Simulation summary

Formula, Symmetry, Functional, Interband ε2 (3 eV), Interband ε2 (5 eV)
VNi6Zn5, Cmmm, r²SCAN, 12, 8.1